First-principles data

We ran DFT (r2SCAN) on Ba5Ga2Al3Ge (P-6m2, #187) and found that its unscreened plasma frequency is 2.05 eV, its Fermi-surface rms average of vF is 4.56 ×10⁵ m/s, its product of resistivity and mean free path is 57.0 ×10⁻¹⁶ Ω m², its lowest plasma frequency ωp is 1.50 eV, its largest principal plasma frequency is 2.27 eV and its product of bulk resistivity and mean free path (ρ0λ) along the optimal axis is 48.4 ×10⁻¹⁶ Ω m².